{"compound": "Ag₄TiS₅", "space_group": "I4, no. 79", "method": "r²SCAN", "hole mass (in the ab plane) [m_e]": 0.42, "hole mass (along c) [m_e]": 2.7}
{"compound": "Y₅Rh₄Ir", "space_group": "P4/mmm, no. 123", "method": "r²SCAN", "sizes of spin moments (with spin-orbit coupling, Ir) [μB]": 0.22, "net spin moment (with spin-orbit coupling) [μB per formula unit]": 0.19}
{"compound": "MgLaYAg(110) slab", "space_group": "P4mm, no. 99", "system": "5.3 Å thick layer", "method": "r²SCAN", "computed band gap [eV]": 0.00}
{"compound": "LaRhAu", "space_group": "Pmma, no. 51", "method": "r²SCAN", "volume [Å³ per atom]": 23.6}
{"compound": "Ca₂Ga₂Al", "space_group": "C2/m, no. 12", "method": "r²SCAN", "elastic constant (C11) [GPa]": 85.2, "elastic constant (C12) [GPa]": 40.2, "elastic constant (C13) [GPa]": 26.6, "elastic constant (C22) [GPa]": 83.3, "elastic constant (C23) [GPa]": 30.2, "elastic constant (C33) [GPa]": 89.2}
{"compound": "3R-AgRhO₂(011̄2) slab", "system": "O termination above AgRh", "method": "r²SCAN", "surface energy [J/m²]": 1.18}
{"compound": "nickel tungstate", "space_group": "P2/c, no. 13", "method": "AM05", "remark": "in its own antiferromagnetic order", "net moment [μB per atom]": 0.00}
{"compound": "Ba2(PO4)Br", "space_group": "P21/c", "method": "r²SCAN", "energy above hull [meV/atom]": 0.0, "cohesive energy [eV/atom]": 5.57, "density [g/cm³]": 4.32}
{"compound": "CsZnCdBO₃Cl₂", "space_group": "R3, no. 146", "system": "at a pressure of 1 GPa", "method": "r²SCAN", "volume [Å³ per atom]": 24.1}
{"compound": "VAl₁₃", "space_group": "C2/m, no. 12", "method": "r²SCAN", "interband ε2 (0.5 eV)": 155, "interband ε2 (0.75 eV)": 124, "interband ε2 (1 eV)": 104, "interband ε2 (1.25 eV)": 85, "interband ε2 (1.5 eV)": 68, "interband ε2 (2 eV)": 46}
{"compound": "ordered Sr₀.₂₅Ca₀.₇₅Te", "space_group": "Cmmm, no. 65", "system": "electrons in the conduction band", "method": "HSE06 + SOC", "Seebeck coefficient at 900 K (doping 1e+18 per cm³) [μV/K]": -622, "Seebeck coefficient at 900 K (doping 1e+19 per cm³) [μV/K]": -424, "Seebeck coefficient at 900 K (doping 1e+20 per cm³) [μV/K]": -232, "Seebeck coefficient at 900 K (doping 1e+21 per cm³) [μV/K]": -81}
{"compound": "BaSrTeSe", "space_group": "R3m", "system": "(10-14) surface, ending in SrTe over BaSe, from the bulk band edges", "method": "r2SCAN+rVV10", "surface ionization energy [eV]": 4.55}
{"compound": "Rb2BaSnSe4", "space_group": "I-42m", "method": "r2SCAN+rVV10", "energy of formation [eV per atom]": -1.39}
{"compound": "NaYbSe2", "space_group": "R-3m", "method": "r²SCAN", "reflectance (450 nm) [%]": 17, "reflectance (550 nm) [%]": 12, "reflectance (633 nm) [%]": 9, "reflectance (650 nm) [%]": 9}
{"compound": "Pb₂Bi₂Se₂S₃", "space_group": "P3̄m1, no. 164", "method": "r2SCAN+rVV10", "hole mass (in the ab plane) [m_e]": 0.27, "hole mass (along c) [m_e]": 0.47}
{"compound": "rubidium perchlorate", "space_group": "Pnma, no. 62", "system": "valence-band holes", "method": "HSE06 + SOC", "remark": "The holes are so heavy that they may hop rather than move in bands, which the calculation assumes", "highest power factor over relaxation time (300 K) [×10¹⁰ W/(m K² s)]": 6.2}
{"compound": "2H-MoSeS", "space_group": "P63mc", "system": "interstitial Se, in the growth that favours it most", "method": "r2SCAN+rVV10 with HSE06 band edges", "formation energy with Fermi level in mid gap [eV]": 3.81}
{"compound": "RbCeBe₂Cl₈", "space_group": "R3̄, no. 148", "method": "r2SCAN+U", "energy above hull [meV/atom]": 46, "density [g/cm³]": 2.78}
{"compound": "Ag₂SbBS₄", "space_group": "Pmn2₁, no. 31", "method": "r²SCAN", "shear modulus [GPa]": 19.2, "Young's modulus [GPa]": 52.0, "Poisson ratio": 0.36, "density [g/cm³]": 4.83, "hydrostatic bulk modulus [GPa]": 58.1, "universal anisotropy index": 3.1}
{"compound": "Ta₂Rh₄Zn₃", "space_group": "C2/m, no. 12", "method": "r²SCAN", "electrons per atom (filled shells, Ta 5d)": 4.0, "band centre from the Fermi level (filled shells, Ta 5d) [eV]": -3.23, "electrons per atom (filled shells, Rh 4d)": 8.4, "band centre from the Fermi level (filled shells, Rh 4d) [eV]": -3.05, "electrons per atom (filled shells, Zn 3d)": 9.9, "band centre from the Fermi level (filled shells, Zn 3d) [eV]": -7.50}
{"compound": "Y3NiAg2In3", "space_group": "P-62m", "method": "r²SCAN", "states at the Fermi level [per eV per atom]": 0.59}
{"compound": "CaHf(PO4)2", "space_group": "Pnma", "method": "r2SCAN + SOC", "valence spin splitting [meV]": 0.00, "valence spin splitting coefficient α [eV Å]": 0.00, "conduction spin splitting [meV]": 0.00, "conduction spin splitting coefficient α [eV Å]": 0.00}
{"compound": "K₃In₂Br₅", "space_group": "I4/mmm, no. 139", "system": "biaxial ε_∥ = -1.2%, (100) plane", "method": "r²SCAN", "energy relative to the unstrained cell [meV/atom]": 1.028, "mean in-plane stress, positive in tension [GPa]": -0.353}
{"compound": "1L-MoSe₂ contacted by Re(0001)", "method": "r2SCAN+rVV10", "unrelaxed work of separation [J/m²]": 1.367, "spacing [Å]": 2.519, "work function of the contact [eV]": 5.059, "change of vacuum level on adding the sheet [eV]": -0.628}